CrPd8Pt2 in C2/m by r2SCAN meta-GGA -> chromium electric field gradient (Vzz) 0.96 ×10²¹ V/m², Cr quadrupolar coupling constant CQ (absolute value) 3.48 MHz, highest-frequency Cr NQR line 1.74 MHz
Ba3TeO6 (barium orthotellurate) in R-3 by r2SCAN meta-GGA -> mean Bader effective charge QB of Ba 1.59 e, mean Bader effective charge QB of Te 3.39 e, mean Bader effective charge QB of O -1.36 e